r2SCAN predicts that F₁₅H₃K₃NOTi₂ in P1, #1 has a formation energy from the elements of -2.71 eV atom⁻¹. r2SCAN gives CaPdHg5 in P4/mmm a formation energy from the elements of -0.33 eV atom⁻¹.